DFT results

We ran DFT-r2SCAN on In$_{2}$Sc$_{3}$N$_{5}$ (space group R3m) and found that its volume of the conventional unit cell (hexagonal axes) is 449.5 Å³, its number of formula units Z is 3 and its volume per atom is 14.98 Å³. When Cu$_{3}$Pd$_{3}$Au$_{6}$In$_{4}$ (space group Fmmm) is calculated with PET-OMAD-S (machine-learned potential), the unit cell volume is 1038 Å³, the number of atoms in the cell is 64 and the volume per atom is 16.22 Å³. We ran DFT (LDA) on tetragonal BaTiO$_{3}$ and found that its cell volume V (5 atoms) is 62.10 Å³. We ran PBE+D4 on S (space group P3121) and found that its cell volume V (3 atoms) is 70.66 Å³. We ran EAM (force field) on Cu$_{4}$PtNi$_{2}$Al (space group R-3m) and found that its conventional cell volume (hexagonal axes) is 295.0 Å³, its number of formula units Z is 3 and its volume per atom is 12.29 Å³. We ran DFT (LDA) on CdHgZn$_{2}$S$_{4}$ (space group P-42m) and found that its unit cell volume is 171.6 Å³ and its number of atoms in the cell is 8. When Cu$_{2}$ZnSiS$_{3}$Te (space group Cm) is calculated with PET-OMat-S (machine-learned potential), the unit-cell volume (16 atoms) is 324.4 Å³. When TlLaP$_{2}$Se$_{6}$ (space group P2$_{1}$/c) is calculated with DFT-r2SCAN, the unit cell volume (Z = 4) is 1112 Å³. We ran DFT-PBEsol on Ta$_{2}$Ga$_{3}$ (space group P4/m) and found that its volume of the conventional unit cell is 158.5 Å³, its number of atoms in the cell is 10 and its volume per atom is 15.85 Å³. When PtRuP$_{8}$F$_{24}$ (space group C2) is calculated with HSE06+D3, the unit cell volume (Z = 2) is 1132 Å³ and the volume per atom is 16.65 Å³. We ran DFT-r2SCAN on orthorhombic AgSCN (space group Pnnm) and found that its unit cell volume is 323.7 Å³, its number of atoms in the cell is 16 and its volume per atom is 20.23 Å³. When SnGePb$_{3}$Si$_{3}$ (space group Cm) is calculated with SCAN, the volume of the unit cell is 469.7 Å³ and the number of atoms in the cell is 16. We ran r²SCAN+rVV10 on BaSiN$_{2}$ (space group Cmce) and found that its unit cell volume is 481.9 Å³ and its number of atoms in the cell is 32. We ran r²SCAN+D3(BJ) on K$_{2}$CuI (space group Cmcm) and found that its cell volume V (Z = 4) is 605.2 Å³. When C16H16Cl2GaNO3 (space group P-1) is calculated with r²SCAN+rVV10, the conventional cell volume (Z = 2) is 790.1 Å³. We ran DFT-PBEsol on Eu$_{4}$O$_{4}$SeS (space group C2/m) and found that its cell volume V (Z = 2) is 349.1 Å³. We ran r²SCAN+rVV10 on Zn$_{2}$Sn$_{2}$BiP$_{3}$ (space group C2) and found that its unit cell volume (16 atoms) is 397.1 Å³. We ran PET-MAD-S 1.6 (machine-learned potential) on LiSbTe2 (space group R3m) and found that its volume of the unit cell (hexagonal axes) is 431.2 Å³ and its number of formula units Z is 3. When CoP$_{2}$ (space group P2$_{1}$/c) is calculated with DFT-r2SCAN, the cell volume (Z = 4) is 155.2 Å³ and the volume per atom is 12.93 Å³. We ran MACE-MPA-0 (machine-learned potential) on Mg3BN3 (space group P4/mmm) and found that its cell volume V is 76.30 Å³, its number of atoms in the cell is 7 and its volume per atom is 10.90 Å³. When CaSnCl$_{6}$ (space group R-3) is calculated with DFT-r2SCAN, the unit cell volume (hexagonal axes) is 638.9 Å³ and the number of atoms in the cell is 24. When α-PbO2-type GeO$_{2}$ is calculated with SevenNet-l3i5 (machine-learned potential), the cell volume (Z = 4) is 114.1 Å³. We ran DFT-r2SCAN on K$_{2}$Y$_{2}$Sb$_{2}$S$_{9}$ (space group Pba2) and found that its volume of the unit cell (Z = 2) is 739.8 Å³. We ran r²SCAN+rVV10 on Ti$_{2}$Be$_{2}$CN$_{2}$ (space group R-3m) and found that its unit-cell volume (hexagonal axes) is 175.1 Å³ and its number of atoms in the cell is 21. When PtAu (space group P4/mmm) is calculated with EAM (force field), the cell volume V is 34.09 Å³, the number of formula units Z is 1 and the volume per atom is 17.05 Å³. We ran DFT-PBEsol on NaPtB (space group P-6m2) and found that its volume of the unit cell is 50.13 Å³ and its number of atoms in the cell is 3. When Y2Co2Ga (space group C2/c) is calculated with MACE-MPA-0 (machine-learned potential), the unit cell volume (Z = 4) is 368.9 Å³. We ran rev-vdW-DF2 on GeS$_{2}$ (space group P2$_{1}$) and found that its unit cell volume (Z = 4) is 294.6 Å³. We ran DFT-r2SCAN on W$_{2}$Ru$_{7}$Ir (space group P3m1) and found that its unit-cell volume (10 atoms) is 141.2 Å³. We ran DFT-HSE06 on Sc$_{2}$In$_{4}$O$_{9}$ (space group P-3c1) and found that its conventional cell volume is 369.9 Å³ and its number of atoms in the cell is 30. We ran DFT-r2SCAN on CuNb$_{2}$O$_{6}$ (space group P4$_{2}$/mnm) and found that its volume of the conventional unit cell (Z = 2) is 204.7 Å³. We ran PBE+D4 on BaInO$_{2}$I (space group Cmcm) and found that its cell volume V is 521.2 Å³, its number of atoms in the cell is 20 and its volume per atom is 26.06 Å³.